| crystal | space group | system | functional | result |
|---|---|---|---|---|
| hexagonal CaScAu2Si2 | No. 187 | - | DFT (r2SCAN) | ε″ (interband, 3 eV) 20; ε″ (interband, 5 eV) 7.9 |
| monoclinic CsVF4 | No. 13 | - | r2SCAN+U | minimum vanadium–fluorine bond distance d_min 1.88 Å; minimum cesium–fluorine bond distance d_min 3.04 Å |
| trigonal SrSn2Se3 | No. 164 | (10-10)-oriented surface, 11.1 Å slab | DFT (r2SCAN) | surface ionization potential (IP) 4.92 eV |
| Nb2CS MAX phase | No. 194 | - | DFT (r2SCAN) | energy below which phonons contribute half of the electrical resistivity at 77 K 14 meV |
| cubic yttrium sesquioxide | No. 206 | H_i-H_i associate | hybrid DFT (HSE06) | μ_spin(q = +2) 0 μB; μ_spin(q = 0) 0 μB; μ_spin(q = -2) 0 μB |
| Ag5Zn6Ga | Immm | - | DFT (r2SCAN) | Ga 4p PDOS per atom integrated over occupied states 3.3; centroid of the occupied Ga 4p PDOS (E_F = 0) -3.86 eV |
| L12 TmTl3 | - | - | DFT (r2SCAN) | max. phonon frequency 110 cm-1; first moment of the normalized phonon density of states 65 cm-1; Debye temperature Θ_D based on the mean phonon frequency ⟨ω⟩ 124 K; width of the largest phonon bandgap 0 cm-1; zero-point energy correction 12.1 meV per atom; mass-specific isochoric heat capacity at 298 K 0.126 J/g·K |
| orthorhombic Al2HfO5 | No. 63 | - | DFT (r2SCAN) | magnetization M 0.00 μ_B/atom |
| orthorhombic P4ON6 | No. 58 | N_i | r2SCAN with HSE06 band edges | (0/1+) CTL above the VBM 1.56 eV; (0/1+) CTL below the CBM 4.46 eV; (1−/0) CTL above the VBM 3.15 eV; (1−/0) CTL below the CBM 2.87 eV |
| monoclinic YCu2O4 | No. 15 | - | DFT (r2SCAN) | pressure coefficient of the highest-frequency mode 4.2 cm-1/GPa; mode Grüneisen parameter γ(ω_max) 1.09; minimum mode Grüneisen parameter γ_min (ω ≥ 50 cm-1) 0.1; bulk modulus B 171 GPa |
| orthorhombic LiB13C2 | No. 74 | holes in the valence band | r2SCAN with spin–orbit coupling | thermopower at room temperature for a doping level of 1e+18 cm⁻³ 535 uV/K; thermopower at room temperature for a doping level of 1e+19 cm⁻³ 337 uV/K; thermopower at room temperature for a doping level of 1e+20 cm⁻³ 146 uV/K; thermopower at room temperature for a doping level of 1e+21 cm⁻³ 64 uV/K |
| hexagonal plutonium disilicide (PuSi2) | No. 191 | - | DFT (r2SCAN) | stiffness coefficient c11 194 GPa; stiffness coefficient c12 98.2 GPa; stiffness coefficient c13 46.3 GPa; stiffness coefficient c33 155 GPa; stiffness coefficient c44 90.3 GPa |